DFT results

At the r2SCAN with HSE06 band edges level, a missing Sr atom in SrTiO3 [P4mm, no. 99] (in the growth environment that most promotes this defect) (remark: By its imaginary polar vibration the perfect crystal would distort at 0 K, and these numbers are for the undistorted form) shows a defect formation energy of the +2 charge state for E_F at the valence band edge of 2.77 eV, a defect formation energy of the +1 charge state for E_F at the valence band edge of 3.16 eV and a defect formation energy of the -2 charge state for E_F at the valence band edge of 4.44 eV.
According to r2SCAN with HSE06 band edges, interstitial Mg in Mg2TiO4 [P4122, no. 91] (in the growth environment that most promotes this defect) (remark: further charges may be stable) has a defect formation energy of the +2 charge state for E_F at the valence band edge of -6.01 eV and a defect formation energy of the +1 charge state for E_F at the valence band edge of -2.02 eV.